{"formula": "Hg2SnTe4Zn", "sg": "P3m1", "xc": "PET-OMat-S+D3(BJ) (machine-learned potential)", "volume of the unit cell (8 atoms) [Å³]": 283.0}
{"formula": "TiV5W2", "sg": "I4/mmm", "xc": "DFT-LDA", "unit-cell volume [Å³]": 217.6, "number of atoms in the cell": 16, "volume per atom [Å³]": 13.60}
{"formula": "CdCl2-type cobalt dichloride", "xc": "r²SCAN", "unit cell volume (hexagonal axes) [Å³]": 196.2, "number of atoms in the cell": 9}
{"formula": "NaPSSe2", "sg": "Immm", "xc": "r²SCAN", "cell volume V (Z = 4) [Å³]": 550.8}